## Sn2GeC5 (Pm, No. 6)
DFT-PBEsol results
unit cell volume: 117.7 Å³
number of formula units Z: 1